Simulation summary

C14H14N4O4 (P-1), at 1 GPa by rVV10 (remark: doubtful) -> electron effective mass m* 2.98 m_e
Ce2TlK3S6 (C2/m) by r2SCAN+rVV10 -> electron effective mass m* 41.00 m_e
Na3SbO9P2 (P212121) by DFT (r2SCAN) -> electron effective mass m* 0.89 m_e
Ti2MnO5 (Cmcm) by r2SCAN+U -> electron effective mass m* 2.70 m_e
SrGeIrO6 (P-31c) by DFT (r2SCAN) -> electron effective mass m* 2.20 m_e
C26H29HgNO3 (P1) by r2SCAN+rVV10 -> electron effective mass m* 2.00 m_e
TiZnN2 (P3m1) by DFT (PBEsol) -> electron effective mass m* 1.49 m_e
HfSrTeO6 (P312) by N12 -> electron effective mass m* 0.58 m_e
Na7TaO6 (R3) by DFT (r2SCAN) -> electron effective mass m* 0.46 m_e
SnNbP3O12 (R3c) by DFT (r2SCAN) -> electron effective mass m* 2.90 m_e
SnLaTe3 (P-31m) by rev-vdW-DF2 -> electron effective mass m* 0.48 m_e
PbCdF6 (R-3) by DFT (r2SCAN) -> electron effective mass m* 0.64 m_e
PaTl2Sb2S6 (C2/m) by r2SCAN+rVV10 -> electron effective mass m* 0.70 m_e
Gd4ReBr4 (P4/ncc) by r2SCAN+rVV10 -> electron effective mass m* 1.60 m_e
ThPbLi2S4 (P2/m) by DFT (r2SCAN) -> electron effective mass m* 1.10 m_e
CO2-III (Cmce), at 1 GPa by r2SCAN+D3(BJ) -> electron effective mass m* 0.72 m_e
Al6Se5S (P3m1), at 1.5 GPa by HSE06+D3 -> electron effective mass m* 0.43 m_e
B4PoO8 (C2/c) by DFT (r2SCAN) -> electron effective mass m* 2.90 m_e
TaSr3N3 (P63/m) by DFT (r2SCAN) -> electron effective mass m* 1.50 m_e
KRb2Cu3P2 (R-3m) by hybrid DFT (HSE06) -> electron effective mass m* 0.48 m_e
Bi2Ba6PN (P21/c) by r2SCAN+rVV10 -> electron effective mass m* 0.66 m_e
BiGaO3 (Pmc21) by DFT (r2SCAN) -> electron effective mass m* 0.43 m_e
Bi2CdMgLi2 (P-4m2) by r2SCAN+rVV10 -> electron effective mass m* 0.03 m_e
KB3N2H12 (Cmcm) by DFT (r2SCAN) -> electron effective mass m* 0.80 m_e